VCrCoGa intermetallic (F-43m); r²SCAN; electrons per atom (filled shells, Ga 4s) 1.2; band centre from the Fermi level (filled shells, Ga 4s) -7.76 eV; electrons per atom (filled shells, Ga 4p) 2.7; band centre from the Fermi level (filled shells, Ga 4p) -3.65 eV